DFT results

At the DFT (r2SCAN) level, ScMn3Pt4 (Pmma) shows a net magnetic moment of 0.00 μB per formula unit. According to DFT (r2SCAN), CaVO3 (R-3c) has a net moment of 1.0 μB/formula unit.